* Al2Ga3Ni2Pd11 in C2/m, no. 12: DFT-PBE cell volume V (Z = 2) 522.4 Å³
* ZnSnMgO3 in P3m1, no. 156: DFT-r2SCAN cell volume V (12 atoms) 178.1 Å³